r²SCAN run on Ni₂₁Ga₂B₆ (Fm3̄m) finished: nickel 3d density of states at the Fermi energy per eV per nickel atom = 0.63, gallium 4s density of states at the Fermi energy per eV per gallium atom = 0.045, gallium 4p density of states at the Fermi energy per eV per gallium atom = 0.17, boron 2p density of states at the Fermi energy per eV per boron atom = 0.13